DFT results

ZrPtS₂Se₂ in Pm by HSE06+D3(BJ) => theoretical energy gap 0.9 eV
Tl₂VI₄Cl₂ in C2/m by HSE06 hybrid DFT => theoretical energy gap 1.3 eV
fluorite HfO₂ by HSE06 hybrid DFT => theoretical energy gap 5.4 eV [experimental value: HfO2 (phase not stated): band gap 6.0 eV]
Cs2AgBiCl6 in I4/mmm by HSE06 hybrid DFT => theoretical energy gap 2.7 eV [experimental value: Cs2AgBiCl6 (elpasolite (double perovskite), Fm-3m): band gap 2.77 eV (powder, indirect)]